{"formula": "monoclinic AgCuSe4", "sg": "P2/c", "xc": "r2SCAN", "reflectance (450 nm) [%]": 39, "reflectance (550 nm) [%]": 38, "reflectance (633 nm) [%]": 33, "reflectance (650 nm) [%]": 33}
{"formula": "rhombohedral TiNb2Ru4Al", "sg": "R3m", "case": "ordered, space group R3m, 50% unlike pairs", "xc": "SG4", "remark": "doubtful: it includes the strain energy of another functional's geometry", "energy relative to the R-3m order with 100% unlike pairs [meV/atom]": 10.03}
{"formula": "tetragonal Y4PtSe3", "sg": "I4/mmm", "xc": "r2SCAN", "permittivity at 633 nm (ε1)": 2.2, "permittivity at 633 nm (ε2)": 7.5}
{"formula": "hexagonal LaF3", "sg": "P63/mmc", "case": "CB electrons", "xc": "r2SCAN + SOC", "remark": "The electrons are so heavy that they may hop rather than move in bands, which the calculation assumes", "Seebeck coefficient at 300 K (doping 1e+18 per cm³) [μV/K]": -861, "Seebeck coefficient at 300 K (doping 1e+19 per cm³) [μV/K]": -662, "Seebeck coefficient at 300 K (doping 1e+20 per cm³) [μV/K]": -464, "Seebeck coefficient at 300 K (doping 1e+21 per cm³) [μV/K]": -267}
{"formula": "monoclinic MgGa4O7", "sg": "C2/c", "case": "Mg-site vacancy, Δμ at the growth limit of lowest defect ΔHf", "xc": "r2SCAN with HSE06 band edges", "remark": "further charges may be stable", "formation energy with Fermi level at valence band top (charge -2) [eV]": 9.00}
{"formula": "largely disordered PbTa/a-ZrO2, with 4.5 O/nm² at the interface", "xc": "r2SCAN with HSE06 band edges", "remark": "a learned potential made the glass; doubtful", "hole barrier [eV]": 3.801}
{"formula": "rhombohedral Na4Y3US8", "sg": "R-3m", "xc": "HSE06", "computed band gap [eV]": 1.0}
{"formula": "Na2ReBr6", "sg": "R-3", "xc": "HSE06", "computed least direct gap [eV]": 2.86}